Computed values

Formula, Symmetry, Functional, Unit-cell volume (12 atoms) [Å³]
SnGeO₄, Cmmm, SevenNet-0 (machine-learned potential), 133.8